[EAM (force field)] Ti2CoAl3 (R-3m) (remark: doubtful: it relaxed to a cell whose proportions differ from the given one's by over 8%): frequency of the lowest Γ-point optical mode (negative values denote imaginary frequencies) = -44.22 cm-1
[r2SCAN+D3(BJ)-ATM] orthorhombic MgZnS2 (Pmc2_1): frequency of the lowest Γ-point optical mode (negative values denote imaginary frequencies) = 66.53 cm-1, average ε∞ = 4.503, isotropically averaged refractive index n(λ → ∞) = 2.122
[PET-MAD-S 1.6 (machine-learned potential)] tetragonal Cd2SnGeAs4 (I-4): frequency of the lowest Γ-point optical mode (negative values denote imaginary frequencies) = 48.01 cm-1
[hybrid DFT (HSE06)] tetragonal Ta3W2Mo (P4/mmm): frequency of the lowest Γ-point optical mode (negative values denote imaginary frequencies) = 57.93 cm-1